Simulation summary

Compound  Symmetry  Method  Remark  Energy relative to the ordered I-4 structure [meV/atom]
triclinic Ga<sub>2</sub>Sn<sub>4</sub>BiAs  P1  SG4  doubtful: it includes the strain energy of another functional's geometry  2.083